Simulation summary

Formula & Symmetry & System & Method & Result & experiment \\
\hline
CsCoC$_4$O$_4$ & I$\bar{4}$ & (001) biaxial strain, ε$_∥$ = -1.5%, ε$_⊥$ = 0 & DD-r2SCANH & calculated E$_g$^dir 6.853 eV & - \\
Al5P4Sb & R3m & on the lattice of Al5As4Sb & r2SCAN+D3(BJ) & calculated E$_g$^dir 1.055 eV & - \\
LiGeP & P63mc & - & r²SCAN & calculated E$_g$^dir 1.769 eV & - \\
beta-Ga$_2$O$_3$ & C2/m & - & r²SCAN & calculated E$_g$^dir 2.955 eV & smallest direct gap 4.9 eV (β, ARPES) \\
SrGaScS$_4$ & P4/nbm & lattice fixed to that of SrGaAlS$_4$ & HSE & calculated E$_g$^dir 3.951 eV & - \\
SrZrV$_2$O$_8$ & P$\bar{3}$m1 & - & r2SCAN0 & calculated E$_g$^dir 5.772 eV & - \\
KSnBr$_3$ & Cmcm & - & GGA-PBEsol & calculated E$_g$^dir 2.079 eV & - \\
RbNa$_2$H$_3$ & Immm & uniaxially strained by +0.75% along [001] & r2SCAN0 & calculated E$_g$^dir 5.125 eV; strain energy per atom 0.104 meV per atom; σ$_{uniaxial}$ (tensile > 0) 0.240 GPa & - \\
In$_3$GaSe$_3$S & Cm & - & r2SCAN+rVV10 & calculated E$_g$^dir 0.973 eV & - \\
Zr$_2$TiSe$_6$ & P$\bar{3}$1m & 2D form, 2-layer slab & r²SCAN & calculated E$_g$^dir 0.823 eV & - \\
Y$_4$Hf$_3$Zr$_3$O$_{18}$ & Cm & - & DFT-LDA & calculated E$_g$^dir 2.853 eV & - \\
C4H7I2NSe2 & Cc & - & DD-r2SCANH+SOC & calculated E$_g$^dir 3.691 eV & - \\
CsAuSe & Cmcm & - & r²SCAN & calculated E$_g$^dir 2.295 eV & - \\
Ba3In4O9 & R32 & - & WC & calculated E$_g$^dir 1.628 eV & - \\
CsRb$_2$Na$_3$As$_2$ & R$\bar{3}$m & - & r2SCANh & calculated E$_g$^dir 0.977 eV & - \\
SnSi3As4S4 & P1 & - & rev-vdW-DF2 & calculated E$_g$^dir 1.145 eV & - \\
MgCd$_2$Zn$_2$O$_5$ & R3m & - & HSE & calculated E$_g$^dir 1.778 eV & - \\
Mg$_2$CdHgSe$_4$ & P3m1 & (11$\bar{2}$0) surface plane, 4.3 Å slab & DFT-LDA & calculated E$_g$^dir 2.282 eV & - \\
CsGaSe2 & C2/c & - & r²SCAN & calculated E$_g$^dir 3.079 eV & - \\
zinc-blende SiGe & F-43m & +2.25% uniaxial strain along [110] & HSE & calculated E$_g$^dir 2.288 eV & - \\
Ba2Mg2O2SeTe & P3m1 & - & HISS & calculated E$_g$^dir 3.364 eV & - \\
KAgH2F4 & I422 & - & HSE & calculated E$_g$^dir 5.174 eV & - \\
BaAu2P4 & Fddd & - & evGW0@r2SCAN & calculated E$_g$^dir 1.328 eV & - \\